Simulation summary

## Y2C (space group Cmcm)
r2SCAN meta-GGA results
remark: elastically unstable
elastic constant (C44): 58.1 GPa
elastic constant (C55): 43.6 GPa
elastic constant (C66): -24.8 GPa

## TbN(100)/Te(101̄0)
r²SCAN+rVV10 with HSE06 band edges results
remark: 4f levels left out
valence offset (film less substrate): -0.0441 eV
conduction offset (film less substrate): 0.273 eV

## Cs₂F₄MoO₂ (space group No. 36)
r²SCAN shifted to the HSE06 gap results
refractive index at 589 nm (along a): 1.81
refractive index at 589 nm (along b): 1.61
refractive index at 589 nm (along c): 1.70

## Ca₃Ga₂N₄ (space group No. 15), vacancy on the Ga sublattice (V_Ga)
r²SCAN with HSE06 band edges results
remark: further charges may be stable
unpaired electrons (charge -2): 1
unpaired electrons (charge -3): 0.00

## Si₃Ti₂V (space group No. 38)
DFT-LDA results
lowest optical phonon at the zone centre (negative if imaginary): 144.3 cm⁻¹

## Bi₂K₈Se (space group No. 71)
r²SCAN+rVV10 results
rms displacement along one axis at 298 K (K): 0.209 Å
rms displacement along one axis at 298 K (Bi): 0.146 Å
rms displacement along one axis at 298 K (Se): 0.196 Å

## BiSbTe₃ (space group No. 160)
strained cells' levels (r²SCAN, without spin-orbit coupling) results
electrons' deformation potential: 4.1 eV

## Nb2O3 (space group R-3), (01-12) surface, ending in NbO (out of NbO2) over O (out of NbO2) and NbO
r2SCAN meta-GGA results
empty surface states below conduction bottom: 0.16 eV
tensile surface stress averaged over directions: 0.2 N/m

## Cs₂FeO₄ (cesium ferrate(VI)) (space group No. 62)
r²SCAN+U results
mean Bader basin volume (Cs): 34.2 Å³
mean Bader basin volume (Fe): 7.5 Å³
mean Bader basin volume (O): 17.7 Å³

## Br₄HgInLi (space group No. 12)
r²SCAN+rVV10 results
band centre from the valence band top (filled shells, Br 4p): -2.50 eV

## CrVO4-type vanadium(III) phosphate (112) surface (space group No. 63), O-terminated, with O beneath
r²SCAN+U results
outer atoms move out from slab middle (O): -0.40 Å

## FeGe₂Ho (space group No. 11)
r2SCAN meta-GGA results
remark: metallic, and in good metals electrons carry most of the heat
bulk over shear modulus: 2.30
longitudinal sound speed: 4.23 km/s
transverse sound speed: 2.22 km/s
mean sound speed: 2.48 km/s
Debye temperature: 282 K
minimum lattice thermal conductivity: 0.70 W/(m K)